When the (110) surface plane of monoclinic Sr3PdIrO6 (strontium palladium iridium oxide) [C2/c] (terminated by Pd over O, from the bulk band edges) is calculated with DFT-r2SCAN, the surface ionization energy is 3.91 eV. We ran DFT-r2SCAN on monoclinic Ca6Ag3N (calcium silver nitride) [P21/c] and found that its states at the Fermi level per eV per atom of its element (Ca 3d) is 0.39, its states at the Fermi level per eV per atom of its element (Ag 4d) is 0.016 and its states at the Fermi level per eV per atom of its element (N 2p) is 0.11. We ran DFT-HSE06 on La4RhTe3 [P2/c] and found that its sizes of the largest moments within atomic spheres (Rh) is 0.10 μB. When Ni2Pt3O8 [C2/m] is calculated with r2SCAN+U, the nearest neighbours (Ni–O) is 1.95 Å and the nearest neighbours (Pt–O) is 1.99 Å. When MgCdHg3Te5 [R3m] is calculated with PET-OMat-S (machine-learned potential), the lowest optical phonon at the zone centre (negative if imaginary) is 17.02 cm⁻¹, the mean lattice thermal conductivity at 300 K is 1.330 W/(m K), the lattice thermal conductivity across the c axis at 300 K is 1.494 W/(m K), the lattice thermal conductivity along the c axis at 300 K is 1.003 W/(m K) and the mean lattice thermal conductivity at 300 K with a single isotope of each element is 1.338 W/(m K). When rhombohedral CdZn4S2Te3 [R3m] (-0.8% biaxial strain in the (10-10) plane) is calculated with Stillinger-Weber (force field), the lowest optical phonon at the zone centre (negative if imaginary) is 38.91 cm⁻¹. When tetragonal VFe3Ni4 intermetallic [I4/mmm] is calculated with DFT-r2SCAN, the resistivity times mean free path along worst axis is 16.7 ×10⁻¹⁶ Ω m² and the spin polarisation of current is -7 %. We ran DFT-HSE06 on tetragonal Pb2AuCuS2F2 [P-4m2] and found that its theoretical smallest direct gap is 2.216 eV and its hole mass (harmonic mean over directions) is 0.683 m_e. When hole transport in monoclinic FeRuP4 (iron ruthenium phosphide) [P2/m] is calculated with HSE06+SOC, the highest power factor over relaxation time (with a coefficient of at least 100 microvolt per K, 300 K) is 12 ×10¹⁰ W/(m K² s). We ran r2SCAN+rVV10 shifted to the HSE06 gap on orthorhombic CH3Cl3Sn [Pnma] and found that its onset of direct absorption at 1 per μm is 5.10 eV, its theoretical onset above band gap is 0.02 eV, its onset of direct absorption at 10 per μm is 5.58 eV, its direct absorption at 589 nm is 0.00 per μm and its efficiency of an ideal solar cell 0.5 μm thick by direct absorption is 0.0 %. We ran r2SCAN+D3(BJ) on magnesium metagermanate ilmenite (-2% uniaxial strain along [0001]) and found that its lowest optical phonon at the zone centre (negative if imaginary) is 211.2 cm⁻¹, its mean electronic relative permittivity is 3.378, its long-wavelength refractive index (mean over directions) is 1.838 and its birefringence (extraordinary less ordinary index) is -0.091. Experimentally, unstrained MgGeO3 (phase not stated) has a refractive index of 1.741 (at 589 nm, least principal value). When monoclinic RbTaCl6 (rubidium tantalum chloride) [C2/c] (at 300 K) is calculated with r2SCAN+rVV10, the cubic forces at classical thermal displacements percent of harmonic is 19, the four phonon percent of heat carrying phonons scattering is 19 and the tunnelling percent of conductivity is 30.